First-principles data

formula	symmetry	method	volume of the unit cell [Å³]	number of atoms in the cell
C54 TiSi₂	Fddd, orthorhombic	PBEsol	330.8	24